PbCd4Se2Te3 [I-4m2] by TPSS -> theoretical electronic band gap 0.91 eV